Simulation summary

formula, space group, theory, remark, result
monoclinic S4 Si1 Tl2 Zn1, No. 12, MACE-MPA-0 (machine-learned potential), -, unit cell volume (Z = 2) 368.6 Å³
alpha-NiS, P63/mmc, PET-OMat-S (machine-learned potential), -, cell volume V 53.32 Å³; number of atoms in the cell 4
hexagonal Br3 Na4 P1 Zn1, No. 194, r²SCAN, -, unit cell volume 427.9 Å³; number of formula units Z 2
tetragonal Mn1 O4 S1, No. 82, r2SCAN+U, -, cell volume 208.3 Å³; number of atoms in the cell 12; volume per atom 17.36 Å³
orthorhombic ordered MoAs0.5P0.5, No. 26, r2SCAN+SOC, -, unit cell volume 123.4 Å³; number of atoms in the cell 8
monoclinic Ag1 Te1, No. 12, r2SCAN+rVV10, -, cell volume (8 atoms) 203.0 Å³
M-TbTaO4, -, GGA-PBEsol, -, cell volume V 294.2 Å³; number of atoms in the cell 24
monoclinic O6 P2 Zn1, No. 15, PBE0, -, unit cell volume 866.9 Å³; number of formula units Z 8
hexagonal Cr1 Ga2, No. 191, DFT-LDA, doubtful: it relaxed to a cell whose proportions differ from the given one's by over 8%, cell volume (3 atoms) 39.54 Å³
monoclinic La1 O6 Pu2, No. 8, r2SCAN+U, -, cell volume V (Z = 2) 245.3 Å³
FeIrGa, C2/m, r2SCAN+rVV10, -, conventional cell volume (Z = 4) 160.3 Å³; volume per atom 13.36 Å³
monoclinic ordered ScSbS1.5Te1.5, No. 10, rev-vdW-DF2, -, unit-cell volume (10 atoms) 269.7 Å³
Ca2ZrSnO6, P4/mmm, AM05, -, cell volume V (Z = 1) 134.6 Å³; volume per atom 13.46 Å³
GaTi15O32, P-4m2, r2SCANh, -, unit cell volume 542.4 Å³; number of atoms in the cell 48
orthorhombic Ag1 Mn1 S4 Zr1, No. 74, r²SCAN, not the ground state, cell volume V (28 atoms) 585.7 Å³; volume per atom 20.92 Å³
cubic N1 Pr1, No. 225, r²SCAN, doubtful: the cell isn't fully relaxed, unit cell volume 133.2 Å³; number of formula units Z 4
monoclinic ordered Y2Si2.5Ge0.5, No. 12, PET-MAD-S 1.6 (machine-learned potential), -, unit cell volume 410.9 Å³; number of atoms in the cell 20; volume per atom 20.54 Å³
cubic Mn2 W1, No. 227, r2SCAN+rVV10, -, cell volume 288.0 Å³; number of atoms in the cell 24; volume per atom 12.00 Å³
trigonal Ag2 Se2 Sr1, No. 164, DFT-LDA, -, volume of the conventional unit cell 114.3 Å³; number of atoms in the cell 5
triclinic ordered ZnSi0.25Ge0.75N2, No. 1, r²SCAN, -, cell volume V (16 atoms) 186.4 Å³
LaCeMg2Hg4, R-3m, r²SCAN, -, cell volume (hexagonal axes) 597.8 Å³; number of formula units Z 3
monoclinic Cu1 Fe1 Li2 O4, No. 10, r2SCAN+U, -, unit cell volume (8 atoms) 70.88 Å³
trigonal Hf2 Nb1, No. 164, PET-OMat-S (machine-learned potential), -, unit cell volume (6 atoms) 127.9 Å³; volume per atom 21.32 Å³
B1 CdTe, -, PET-OMAD-S (machine-learned potential), -, unit cell volume (Z = 4) 215.3 Å³